Q: What does r2SCAN give for Al2LaMgZn2 (P-3m1)?
A: The cell volume (6 atoms) is 122.5 Å³ and the volume per atom is 20.41 Å³.

Q: What does HSE06 give for LaNiPt4 (P6/mmm)?
A: The cell volume is 211.5 Å³ and the number of formula units Z is 2.

Q: What does r2SCAN+rVV10 give for F32Ge7TcTi4 (Pm)?
A: The cell volume (Z = 1) is 632.3 Å³ and the volume per atom is 14.37 Å³.

Task: estimate the PBE result for Br3HfN3Ti2 (P2_1/m).
Answer: cell volume 402.1 Å³ and number of formula units Z 2

Task: estimate the r2SCAN+SOC result for CuHf6Mo (Pmmm).
Answer: cell volume (8 atoms) 158.5 Å³

Task: estimate the r2SCAN result for AuGaV6 (Pm-3).
Answer: cell volume 113.7 Å³ and number of atoms in the cell 8

Q: What does PET-MAD-S 1.6 (machine-learned potential) give for TiMo5 (P4/mmm)?
A: The cell volume (Z = 1) is 95.05 Å³.

Q: What does PBE give for Al3InO6 (Cm)?
A: The cell volume is 217.7 Å³ and the number of formula units Z is 2.

Task: estimate the PBEsol result for Na2Li2BaP2 (R-3m).
Answer: cell volume (hexagonal axes) 459.4 Å³ and number of formula units Z 3

Task: estimate the PBEsol result for GeN8Si4Sn (Pm).
Answer: cell volume (14 atoms) 162.6 Å³

Task: estimate the HSE06 result for AlBaO6SrW (F-43m).
Answer: cell volume (40 atoms) 477.7 Å³ and volume per atom 11.94 Å³

Q: What does PBEsol give for ZrTaTi2Si4 (Pm)?
A: The cell volume is 122.7 Å³ and the number of formula units Z is 1.